amorphous Ti65Al35 oxide by r2SCAN+rVV10 (remark: a learned potential made the glass) => harmonic specific heat at 100 K 0.231 kJ/(kg K), harmonic specific heat at 150 K 0.390 kJ/(kg K), harmonic specific heat at 200 K 0.523 kJ/(kg K), harmonic specific heat at 250 K 0.626 kJ/(kg K), harmonic specific heat at 300 K 0.705 kJ/(kg K), harmonic specific heat at 400 K 0.809 kJ/(kg K)
monoclinic Ag3In(AsO4)2 [C2/m] by r2SCAN shifted to the HSE06 gap => RI (long-wavelength limit) 1.96, high-frequency dielectric constant 3.84, refractive index at 589 nm 2.02, long-wavelength birefringence 0.048, birefringence Δn at 589 nm 0.062, energy at which direct absorption first reaches 1 per micrometre 2.98 eV
In4AlP4Sb [Imm2], +0.75% uniaxial strain along [010] by PET-OMAD-S (machine-learned potential) => lowest Γ-point phonon frequency excluding acoustic modes (imaginary reported as negative) 40.78 1/cm
Gd(SO3)F [P21/m] by DFT (r2SCAN) => energy above the ground-state hull 86 meV/atom, E_coh 5.44 eV/atom, density 4.23 g/cm3
film of Ag(111) on NbSb2(001), coincidence cell 4 by r2SCAN+rVV10 => separation work 2.00 J/m², shortest film–substrate distance 2.79 Å, contact potential 0.841 eV
monoclinic ZrTeO5 [C2/c], for T = 300 K by DFT (r2SCAN) => 50% thermal conductivity accumulation frequency 93 1/cm, 90% thermal conductivity accumulation frequency 204 1/cm
rhombohedral RbNa2BiCl6 [R3] by r2SCAN+rVV10 shifted to the HSE06 gap => ordinary-ray index of refraction at a wavelength of 589 nm 1.83, nc(589 nm) 1.82
orthorhombic Pd2B [Pnnm], ε_[010] = -0.8%, uniaxial by DFT (r2SCAN) => longest B–neighbour distance in the first coordination sphere 2.134 Å, mean lateral strain ε_lat 0.375 %
orthorhombic ordered Ta0.5Nb0.5P [Pmm2] by WC (remark: doubtful: it includes the strain energy of another functional's geometry) => ΔHf -1.06 eV/atom
tetragonal AgCd2InSe4 [I-42m], cadmium monovacancy by hybrid DFT (HSE06) (remark: further charges may be stable) => double acceptor level (-/2-) above Ev 0.53 eV, double acceptor level (-/2-) below Ec 0.67 eV
cubic ordered ScGa0.5Al0.5 [Fm-3m] by DFT-PBEsol => lowest Γ-point phonon frequency excluding acoustic modes (imaginary reported as negative) 184.5 1/cm
tetragonal BaCuFeCmO5 [P4mm] by r2SCAN+U => energy above the ground-state hull 0.0 meV/atom, density 8.12 g/cm3, total magnetic moment 0.00 μB per formula unit, SOC-corrected formation energy -2.378 eV/atom
tetragonal LiZnPSe4 [I-4] by r2SCAN+rVV10 => bulk-to-shear modulus ratio 2.15, speed of longitudinal sound waves 3.42 km s⁻¹, transverse elastic wave velocity vt 1.84 km s⁻¹, Debye sound velocity vD 2.05 km s⁻¹, TD 211 K, minimum lattice thermal conductivity 0.47 W/(m K)
BaDy2PdO5 [P4/mbm], Dy vacancy, in the growth that favours it most by r2SCAN with HSE06 band edges (remark: further charges may be stable) => formation energy with the Fermi level at midgap 0.47 eV
monoclinic YAuTe2 [Cm] by r2SCAN+rVV10 => band gap pressure coefficient -120 meV/GPa, computed volume deformation potential of the band gap aV 3.85 eV, computed direct-gap volume deformation potential aV 3.86 eV, hydrostatic bulk modulus 32.1 GPa
tetragonal In2TeS4 [I4/m], for T = 300 K by r2SCAN+rVV10 => phonon thermal conductivity along the a axis 3.9 W/(m K), lattice thermal conductivity along the b axis 3.9 W/(m K), lattice thermal conductivity along the c axis 4.5 W/(m K)